{"formula": "Mn2Sr4O7", "sg": "P2_1/c", "xc": "r2SCAN", "fastest magnon speed [km/s]": 16}